Computed values

According to EAM (force field), monoclinic Ti₃CuAl₂ in P2/m has a cell volume (Z = 1) of 98.64 Å³.
According to PET-OMat-S (machine-learned potential), cubic Mo₆Sn₂O in Fm3̄m has a cell volume (Z = 4) of 577.9 Å³.
At the r2SCAN meta-GGA level, Ca2SiO4 in Fddd shows a cell volume of 733.5 Å³ and a number of formula units Z of 8.
At the r2SCAN+rVV10 level, tetragonal NaNiN in P4₂/mmc shows a cell volume of 84.18 Å³ and a number of atoms in the cell of 6.